1. Hf<sub>3</sub>ZrZn<sub>2</sub> in P4/mmm: r²SCAN (remark: metallic, and in good metals electrons carry most of the heat) bulk over shear modulus 2.16, longitudinal sound speed 4.15 km/s, transverse sound speed 2.22 km/s, mean sound speed 2.48 km/s, Debye temperature 274 K, minimum lattice thermal conductivity 0.66 W/(m K)